First-principles data

PBEsol gives VTiSi4 (F222) a lowest q = 0 optical phonon frequency ν_opt (minus sign if imaginary) of 187.3 cm⁻¹, a λep of 0.193 and a mean free path of electrons at 300 K of 15.18 nm.
r2SCAN+rVV10 gives InAlSiO4 (Pnma) a density ρ of 3.84 g/cm³ and a cohesion energy of 5.91 eV per atom.